DFT results

With r2SCAN meta-GGA, we obtain for Pd3Sn2Ge (space group P21/m) a plasma energy of 4.74 eV, a root-mean-square Fermi velocity of 7.19 ×10⁵ m/s, a ρλ of 16.4 ×10⁻¹⁶ Ω m², an ω_p,min of 3.28 eV, a maximum plasma frequency of 5.76 eV and a resistivity–mean free path product along the best axis of 11.4 ×10⁻¹⁶ Ω m².

Calculations on Pt3Ga5Si (space group C2/c) with r2SCAN meta-GGA yield a plasma energy of 6.22 eV, a root-mean-square Fermi velocity of 8.58 ×10⁵ m/s, a ρλ of 11.7 ×10⁻¹⁶ Ω m², an ω_p,min of 6.02 eV, a maximum plasma frequency of 6.32 eV and a resistivity–mean free path product along the best axis of 11.0 ×10⁻¹⁶ Ω m².